First-principles data

a hydrogen-like model (on r²SCAN's band mass) run on WN2 [P6422], interstitial H (remark: a hydrogen-like estimate) finished: defect's donor level, below the conduction-band bottom = 0.01 eV, defect's deepest level, from the nearer band edge = 0.01 eV
a hydrogen-like model (on r²SCAN's band mass) run on Li2HgGeO4 [Pmn2_1], H_i (remark: a hydrogen-like estimate) finished: defect's donor level, below the conduction-band bottom = 0.05 eV, defect's deepest level, from the nearer band edge = 0.05 eV
r²SCAN, against HSE06's band edges run on Cu2BeSnSe4 [I-4], interstitial Ni finished: defect's donor level, below the conduction-band bottom = 0.61 eV, defect's deepest level, from the nearer band edge = 0.59 eV
r²SCAN+rVV10, against HSE06's band edges run on Al4Sb3As [Pmn2_1], H_i finished: defect's donor level, below the conduction-band bottom = 1.27 eV, defect's acceptor level, above the valence-band top = 0.44 eV, defect's deepest level, from the nearer band edge = 0.44 eV, formation energy of interstitial H⁺ at the valence-band top = 1.45 eV
r²SCAN, against HSE06's band edges run on Hf3GeO8 [I-42m], interstitial Ag finished: defect's donor level, below the conduction-band bottom = 1.89 eV, defect's acceptor level, above the valence-band top = 4.50 eV, defect's deepest level, from the nearer band edge = 1.89 eV
a hydrogen-like model (on r²SCAN+rVV10's band mass) run on Hg2CdTe2S [Cmc2_1], Na_i (remark: a hydrogen-like estimate) finished: defect's donor level, below the conduction-band bottom = 0.00 eV, defect's deepest level, from the nearer band edge = 0.00 eV
r²SCAN+rVV10, against HSE06's band edges run on Te3SeO8 [P-1], In on Se's site finished: defect's donor level, below the conduction-band bottom = 2.98 eV, defect's acceptor level, above the valence-band top = 0.99 eV, defect's deepest level, from the nearer band edge = 1.16 eV
r²SCAN, against HSE06's band edges run on LaCu3S3 [R-3], H_i finished: defect's donor level, below the conduction-band bottom = 0.96 eV, defect's deepest level, from the nearer band edge = 0.96 eV, defect's acceptor level, above the valence-band top = 1.06 eV, formation energy of interstitial H⁺ at the valence-band top = 0.85 eV
r²SCAN, against HSE06's band edges run on Ag2CdSiSe2S2 [C2], Co on Si's site finished: defect's donor level, below the conduction-band bottom = 1.39 eV, defect's acceptor level, above the valence-band top = 0.69 eV, defect's deepest level, from the nearer band edge = 0.69 eV
r²SCAN, against HSE06's band edges run on alpha-quartz silica, F_i finished: defect's donor level, below the conduction-band bottom = 6.51 eV, defect's acceptor level, above the valence-band top = 2.15 eV, defect's deepest level, from the nearer band edge = 2.15 eV